Calculated properties

BaIr2As2 (barium iridium arsenide) (space group No. 139) / r²SCAN / energy above hull: 0.0 meV/atom / cohesive energy: 5.16 eV/atom / states at Fermi level: 0.54 per eV per atom / unenhanced Sommerfeld coefficient: 6.35 mJ/(mol K²) / density: 10.37 g/cm³ / formation energy with spin-orbit coupling: -0.734 eV/atom
NdSbTe (space group No. 129) / r2SCAN+rVV10 (remark: 4f levels left out) / energy above hull: 0.0 meV/atom / states at Fermi level: 0.19 per eV per atom / unenhanced Sommerfeld coefficient: 1.32 mJ/(mol K²) / density: 7.34 g/cm³ / formation energy with spin-orbit coupling: -1.398 eV/atom
Sc-Zn-Al compound Sc2Zn3Al3 (space group No. 38) / r²SCAN / energy above hull: 52 meV/atom / cohesive energy: 3.28 eV/atom / states at Fermi level: 0.39 per eV per atom / unenhanced Sommerfeld coefficient: 7.44 mJ/(mol K²) / density: 4.59 g/cm³
Y-Sc-Ag compound Y2ScAg2 (space group No. 127) / r²SCAN / energy above hull: 62 meV/atom / cohesive energy: 3.80 eV/atom / states at Fermi level: 0.97 per eV per atom / unenhanced Sommerfeld coefficient: 11.40 mJ/(mol K²) / density: 5.85 g/cm³
Y2Pd3AgGe4 (yttrium palladium silver germanide) (space group No. 115) / r²SCAN / energy above hull: 54 meV/atom / cohesive energy: 4.58 eV/atom / states at Fermi level: 0.38 per eV per atom / unenhanced Sommerfeld coefficient: 9.0 mJ/(mol K²) / density: 7.97 g/cm³
Ba-Pt-Ga compound BaPt2Ga (space group No. 59) / r²SCAN / energy above hull: 39 meV/atom / cohesive energy: 4.93 eV/atom / states at Fermi level: 0.31 per eV per atom / unenhanced Sommerfeld coefficient: 2.92 mJ/(mol K²) / density: 10.44 g/cm³ / formation energy with spin-orbit coupling: -0.830 eV/atom
U3ZrSb5 (uranium zirconium antimonide) (space group No. 193) / r2SCAN+rVV10 / energy above hull: 0.0 meV/atom / cohesive energy: 4.95 eV/atom / states at Fermi level: 0.56 per eV per atom / unenhanced Sommerfeld coefficient: 11.88 mJ/(mol K²) / density: 10.03 g/cm³ / formation energy with spin-orbit coupling: -0.722 eV/atom
Ca2Rh5B4 (calcium rhodium boride) (space group No. 69) / r²SCAN / energy above hull: 4 meV/atom / cohesive energy: 5.80 eV/atom / states at Fermi level: 0.38 per eV per atom / unenhanced Sommerfeld coefficient: 9.9 mJ/(mol K²) / density: 7.08 g/cm³